Simulation summary

Crystal  Symmetry  Case  Theory  Electron work function [eV]
AgCuZnGeTe₄(110)  I4̄, No. 82  AgCuTe₂ termination above Te  r²SCAN+rVV10  5.31
Zr₂BN(101̄4)  R3̄m, No. 166  -  r²SCAN  3.93
LiCo₂Ni₆Ga₉As₂(100)  P2/m, No. 10  no spin  PBEsol  3.91
TiTa₄W₅(101)  P4/mmm, No. 123  9.4 Å film  r²SCAN  3.95